Simulation summary

1. cubic scandium oxide, zirconium–vacancy defect pair (ZrSc–VO): r2SCAN meta-GGA pair binding energy (isolated defects minus complex) for (Zr(Sc)–V(O))³⁺ formed from Zr(Sc)⁺ + V(O)²⁺ -0.83 eV, pair binding energy (isolated defects minus complex) for (Zr(Sc)–V(O))²⁺ formed from Zr(Sc)⁺ + V(O)⁺ -0.42 eV, pair binding energy (isolated defects minus complex) for (Zr(Sc)–V(O))⁺ formed from Zr(Sc)⁺ + V(O)⁰ 0.11 eV, pair binding energy (isolated defects minus complex) for (Zr(Sc)–V(O))⁰ formed from Zr(Sc)⁰ + V(O)⁰ 0.47 eV, pair binding energy (isolated defects minus complex) for (Zr(Sc)–V(O))⁻ formed from Zr(Sc)⁻ + V(O)⁰ 0.42 eV, pair binding energy (isolated defects minus complex) for (Zr(Sc)–V(O))²⁻ formed from Zr(Sc)⁻ + V(O)⁻ 0.24 eV